We ran DFT-r2SCAN on SrNi2GeN [No. 63] and found that its electrons per atom (filled shells, N 2p) is 4.4 and its band centre from the Fermi level (filled shells, N 2p) is -3.83 eV.
When TlSrO2Br [No. 11] is calculated with r²SCAN+rVV10, the electrons per atom (filled shells, O 2p) is 5.0 and the band centre from the valence band top (filled shells, O 2p) is -1.43 eV.
We ran r²SCAN+rVV10 on Ca2ScGaTe5 [Cmc21] and found that its electrons per atom (filled shells, Sc 3d) is 1.7, its band centre from the valence band top (filled shells, Sc 3d) is -2.13 eV, its electrons per atom (filled shells, Ga 4s) is 1.1, its band centre from the valence band top (filled shells, Ga 4s) is -7.29 eV, its electrons per atom (filled shells, Ga 4p) is 2.0 and its electrons per atom (filled shells, Te 5s) is 1.8.
We ran DFT-r2SCAN on Co4GeAs3 [No. 6] and found that its electrons per atom (filled shells, Co 3d) is 8.0, its band centre from the Fermi level (filled shells, Co 3d) is -2.10 eV, its electrons per atom (filled shells, Ge 4s) is 1.5, its band centre from the Fermi level (filled shells, Ge 4s) is -9.23 eV, its electrons per atom (filled shells, Ge 4p) is 2.8 and its band centre from the Fermi level (filled shells, Ge 4p) is -4.12 eV.